CrMnAsF (Pmmn) by r²SCAN+rVV10 -> calculated band-gap energy 0.00 eV
ordered Ga₀.₄Al₀.₆Sb (C2) by DD-RSH-CAM -> calculated minimum direct band gap 1.426 eV